cubic calcium hexafluorotitanate (CaTiF6) (Fm-3m, no. 225) was studied in DFT (r2SCAN) (remark: has imaginary modes), where its maximum phonon frequency equals 703 cm-1 and its frequency of the uppermost LO branch as q → 0 equals 703 cm-1. orthorhombic Ta5W6Mo (Immm, no. 71) was studied in DFT (r2SCAN), where its calculated bandgap energy equals 0.00 eV. monoclinic RhBi2 (C2/m, no. 12) was studied in r²SCAN+rVV10, where its D(E_F) with spin-orbit interaction equals 0.57 per eV per atom. Within DFT (r2SCAN), orthorhombic BaLu2Te4 (Pnma, no. 62) is found to have an electronic contribution to the dielectric constant from r2SCAN of 7.55. Within r²SCAN+rVV10, trigonal ordered Hg0.8Cd0.2S (P3m1, no. 156) is found to have a G of 13.7 GPa, an E-modulus of 38.2 GPa, a Poisson's ratio (μ) of 0.40, a density ρ of 7.00 g/cm³, a bulk modulus B of 61.8 GPa and a Ranganathan–Ostoja-Starzewski anisotropy index of 0.31. Within rev-vdW-DF2, a neutral H vacancy (site 1 of 3) in LiYB4H16 (P-42m) (44-atom cell, from the pure elements) is found to have a ΔE_f of 1.92 eV. Within r²SCAN with spin–orbit coupling, electrons in rhombohedral Zn3In2Te6 (R3, no. 146) is found to have a thermoelectric power at 600 K and a carrier density of 1e+18 cm⁻³ of -389 uV/K, a thermoelectric power at 600 K and a carrier density of 1e+19 cm⁻³ of -220 uV/K, a thermoelectric power at 600 K and a carrier density of 1e+20 cm⁻³ of -161 uV/K and a thermoelectric power at 600 K and a carrier density of 1e+21 cm⁻³ of -88 uV/K. The F(O) defect in tetragonal potassium periodate (KIO4) (I41/a, no. 88) (chemical potentials set by the host's decomposition products) was studied in r²SCAN with HSE06 band edges, where its formation energy with the Fermi level at midgap equals 0.69 eV.